Computed values

crystal	symmetry	method	remark	net magnetic moment [μB per formula unit]
TaNiGe	Pnma, no. 62	r²SCAN	-	0.00
Al2Th2O5S2	I4/mmm, no. 139	r²SCAN	-	0.00
NiAl2Cr3S8	R3m	r²SCAN	-	0.00
CdCrSe2	R3m, no. 160	PBEsol	another spin order may be lower	4.0
NaSr2SbO	P4/mmm	r2SCAN+rVV10	-	0.00
Sc7V9O24	P1, no. 1	r2SCAN+U	the magnetic order is undecided	18.0
TlF	Pmmn, no. 59	r²SCAN	-	0.00
Hf3Se2S4	P3m1, no. 156	r2SCAN+rVV10	-	0.00
Ba2MnCoO6	P4/mmm, no. 123	PBE	another spin order may be lower	5.59
CsCl-type ZrIr	-	r2SCAN+D4	-	0.00
Cs2Mn3N2Se	P6/mmm	LDA	not the ground state	13.38
MgPtTeO6	P-31c	HSE06	-	0.00
Sc3Zr3FeBi2	P-62m, no. 189	r²SCAN	-	3.04
LiAl2Te3I	Cm, no. 8	r2SCAN+rVV10	-	0.00
Mg2CrBi	P-3m1, no. 164	r2SCAN+rVV10	-	0.00
VSeTe	P3m1, no. 156	TASK	-	1.37
MnRu2PtNi4	P4/mmm, no. 123	vdW-DF2	another spin order may be lower	1.86
Nb3WIr2Pt6	Pmm2, no. 25	PBEsol	-	0.00
ScFe4P2	P42/mnm, no. 136	r²SCAN	-	9.98
CsCrV2O7	P2/c, no. 13	r2SCAN+U	the magnetic order is undecided	3.00
Y3BBr3	I4132	r²SCAN	-	0.00
Fe3Pd5	P4/mmm, no. 123	r²SCAN	-	11.10
L21 Co2MnGa	-	PBE	-	4.12
MnPt	Pmma, no. 51	PBEsol	-	0.00
CrTaN2	R-3m	HSE06	other calculations of this phase find no net moment	2.02
FeZrVO6	C2/m, no. 12	PBE+U	-	0.00
Li3Ir	Fm-3m, no. 225	LDA	-	0.00
LiAcS2	P21/c, no. 14	r2SCAN+rVV10	-	0.00
CoNi4Al3Si2	Amm2	PBEsol	-	0.32
ZnGa2GeN4	I-42m	r²SCAN	-	0.00
KZnSb	P-6m2, no. 187	r²SCAN	-	0.00
BiMnO3	C2/c	HSE06	-	4.0